{"formula": "CuNi2PtO5", "sg": "P-1", "xc": "r2SCAN+U", "total magnetic moment [μB/formula unit]": 0.00}
{"formula": "Au2Sc3F15", "sg": "P-1", "xc": "DFT (r2SCAN)", "total magnetic moment [μB/formula unit]": 0.00}
{"formula": "Cu2Ru2O5", "sg": "P1", "xc": "DFT (r2SCAN)", "total magnetic moment [μB/formula unit]": 0.42}
{"formula": "Mg2Si", "sg": "Fm-3m", "xc": "DFT (r2SCAN)", "total magnetic moment [μB/formula unit]": 0.00}
{"formula": "CsYSnS4", "sg": "P-1", "xc": "HSEsol", "total magnetic moment [μB/formula unit]": 0.00}
{"formula": "LiSc2TaC2", "sg": "P63/mmc", "xc": "DFT (r2SCAN)", "total magnetic moment [μB/formula unit]": 0.87}
{"formula": "YZrCu2", "sg": "Fm-3m", "xc": "DFT (PBEsol)", "remark": "doubtful; another spin order may be lower", "total magnetic moment [μB/formula unit]": 0.56}
{"formula": "Sc3Be8Si2P6", "sg": "P-3m1", "xc": "DFT (r2SCAN)", "total magnetic moment [μB/formula unit]": 0.00}